Calculated properties

At the r²SCAN level, tetragonal MoGe$_2$ shows a root-mean-square Fermi velocity of 5.15 10⁵ m/s, a plasma frequency along a of 2.01 eV, a plasma frequency along b of 2.01 eV and a plasma frequency along c of 2.57 eV.
According to r²SCAN, V$_4$AlC$_3$ MAX phase has a root-mean-square Fermi velocity of 2.55 10⁵ m/s, a plasma frequency along a of 2.88 eV, a plasma frequency along b of 2.88 eV and a plasma frequency along c of 1.56 eV.